TiCo4Ir intermetallic in F-43m, #216 by DFT (r2SCAN) (remark: metallic, and in good metals electrons carry most of the heat) -> Pugh's ratio B/G 2.37, longitudinal wave velocity 5.72 km/s, transverse wave speed cT 2.97 km/s, average sound speed v_avg 3.33 km/s, Debye characteristic temperature 432 K, minimum phonon thermal conductivity 1.2 W m-1 K-1
yttrium tin telluride (Y2SnTe4) in C2/m, #12 by r²SCAN+rVV10 -> V/N 35.1 A^3/atom
zirconium manganese silicide (ZrMn2Si2) in I4/mmm, #139 by DFT (r2SCAN) -> number of electrons in occupied 4d states per Zr atom 3.2, mean energy of the filled zirconium 4d states measured from the Fermi level -2.53 eV, number of electrons in occupied 3d states per Mn atom 5.9, mean energy of the filled manganese 3d states measured from the Fermi level -2.20 eV, number of electrons in occupied 3p states per Si atom 3.1, mean energy of the filled silicon 3p states measured from the Fermi level -3.81 eV
(001)-oriented BiMnGeO5 surface in C2/c, #15, outermost layer half a layer of Mn, subsurface O by r²SCAN+U -> out-of-plane displacement of outer manganese atoms (positive away from the slab centre) -1.79 Å